DFT results

Within r²SCAN, the Zr3NiB3 (130) surface [Cmcm] (nonmagnetic calculation) is found to have a surface energy per unit area of 2.17 J m-2.

Within r2SCAN+rVV10, the In4PbBi3 (310) surface [I4/mcm] is found to have a surface energy per unit area of 0.50 J m-2.